DFT results

Al2CuMo (P4/mmm, no. 123)
functional: optB88-vdW
volume of the unit cell (4 atoms): 57.52 Å³

Cd2Cu4SiGeS8 (Pm, no. 6)
functional: GGA-PBEsol
unit-cell volume: 303.9 Å³
number of formula units Z: 1

PTaO4 (Cmmm, no. 65)
functional: GGA-PBEsol
cell volume: 113.4 Å³
number of atoms in the cell: 12
volume per atom: 9.449 Å³

BaAl2TiO6 (R32)
functional: GGA-PBE
unit cell volume (hexagonal axes): 335.8 Å³
number of formula units Z: 3
volume per atom: 11.19 Å³